compound & symmetry & theory & remark & result \\
\hline
Al2BCoO6 & Pnma & r2SCAN+U & - & conventional cell volume 345.2 Å³; number of formula units Z 4 \\
cubic cobalt monoxide & Fm-3m & r2SCAN+D4 & - & conventional cell volume (8 atoms) 75.20 Å³ \\
rubidium dibromoiodate & R-3m & PET-OMat-S (machine-learned potential) & - & conventional cell volume (hexagonal axes) 684.2 Å³; number of formula units Z 3 \\
UO3 & P-1 & r2SCAN+D4 & - & conventional cell volume 105.7 Å³; number of formula units Z 2; volume per atom 13.21 Å³ \\
Ca2O4Zr & Pbam & r2SCAN+D3(BJ)-ATM & - & conventional cell volume 183.7 Å³; number of formula units Z 2 \\
ordered Cd0.25Mg0.75O & R3m & PET-OMat-S (machine-learned potential) & - & conventional cell volume (hexagonal axes, 24 atoms) 321.0 Å³ \\
CuRh2Zn6 & C2/m & r²SCAN & - & conventional cell volume 241.9 Å³; number of atoms in the cell 18 \\
HfS3Se3Zr2 & Cm & r2SCAN+D3(BJ) & - & conventional cell volume (18 atoms) 430.9 Å³; volume per atom 23.94 Å³ \\
Al2As4Ba2Mg & C2/m & r²SCAN & - & conventional cell volume (18 atoms) 463.0 Å³ \\
Mg2SSe & R-3m & optB88-vdW & - & conventional cell volume (hexagonal axes) 234.9 Å³; number of formula units Z 3 \\
C4HfTa3 & Cmmm & HSE & - & conventional cell volume 181.0 Å³; number of formula units Z 2; volume per atom 11.31 Å³ \\
BaBiMg2Sb & P2/m & r²SCAN & - & conventional cell volume (Z = 2) 333.6 Å³; volume per atom 33.36 Å³ \\
InAlSb2 & R3m & GGA-PBEsol & - & conventional cell volume (hexagonal axes) 382.4 Å³; number of atoms in the cell 12; volume per atom 31.87 Å³ \\
pyroxene-type BiGaO3 & - & r²SCAN & - & conventional cell volume (20 atoms) 279.6 Å³; volume per atom 13.98 Å³ \\
HfMoN6Zr4 & C2/m & GGA-PBEsol & - & conventional cell volume (Z = 2) 314.2 Å³ \\
OSeTe & P21/m & HSE06+D3(BJ) & - & conventional cell volume (Z = 2) 114.2 Å³ \\
L12 Cu3Pd & Pm-3m & MEAM (force field) & - & conventional cell volume 48.19 Å³; number of formula units Z 1; volume per atom 12.05 Å³ \\
AlGa3P2Sb2 & Pm & GGA-PBEsol & - & conventional cell volume (8 atoms) 192.8 Å³; volume per atom 24.11 Å³ \\
SSeSn & Pccm & rVV10 & - & conventional cell volume (12 atoms) 373.1 Å³ \\
Ag2In2SSe3 & Pm & HSE & - & conventional cell volume 222.6 Å³; number of atoms in the cell 8 \\
CaPb2AuO6 & Cmmm & r²SCAN & - & conventional cell volume (20 atoms) 294.4 Å³; volume per atom 14.72 Å³ \\
Al3PdZr2 & R-3m & EAM (force field) & doubtful: it relaxed to a cell whose proportions differ from the given one's by over 8% & conventional cell volume (hexagonal axes, 18 atoms) 329.9 Å³; volume per atom 18.33 Å³ \\
simple cubic elemental bismuth & - & GGA-PBE & - & conventional cell volume (1 atom) 34.97 Å³ \\
Au5Cu & Cmmm & r²SCAN & - & conventional cell volume (12 atoms) 199.4 Å³ \\
HfSi4Zr & P2/c & r²SCAN & - & conventional cell volume 195.3 Å³; number of formula units Z 2; volume per atom 16.28 Å³ \\
MgIrP & Pnma & r²SCAN & - & conventional cell volume 177.7 Å³; number of formula units Z 4; volume per atom 14.81 Å³ \\
iron(III) antimonate & F222 & GGA-PBE & - & conventional cell volume 307.4 Å³; number of formula units Z 4; volume per atom 12.81 Å³ \\
La2O6TbTi & Pmmm & r2SCAN+U & - & conventional cell volume 154.8 Å³; number of formula units Z 1 \\
HfS2Se2Zr & Cm & rVV10 & - & conventional cell volume (12 atoms) 292.7 Å³ \\
CNNbTi & P4/mmm & SCAN & - & conventional cell volume (4 atoms) 41.64 Å³ \\
elemental tin & I4/mmm & PW91 & - & conventional cell volume 311.7 Å³; number of atoms in the cell 8 \\
CaPd7 & Fm-3m & SevenNet-l3i5 (machine-learned potential) & - & conventional cell volume 523.6 Å³; number of formula units Z 4 \\